DFT results

Ni5AuZn6 in Cmmm, No. 65
functional: r2SCAN
cell volume per atom: 12.2 Å³/atom

KNdO2 in R-3m, No. 166
functional: r2SCANh
remark: 4f levels left out
computed electronic band gap: 4.94 eV

RbZrS2F in P21/m, No. 11
functional: r2SCAN+rVV10
highest phonon frequency ω_max: 565 cm-1
highest zone-centre LO frequency: 564 cm-1
average phonon frequency: 197 cm-1
Debye temperature from the mean phonon frequency: 378 K
largest gap in the phonon spectrum: 131 cm-1
zero-point vibrational energy (ZPVE): 36.7 meV per atom

Ga4NP2As in Cm
functional: SevenNet-0 (machine-learned potential)
lowest q = 0 optical phonon frequency ν_opt (minus sign if imaginary): 71.66 cm-1